Computed values

Q: What does r2SCAN give for CeAl4C4 [I4/m]?
A: The effective mass of holes in the a–b plane is 1.1 m_0 and the hole effective mass along c is 4.9 m_0.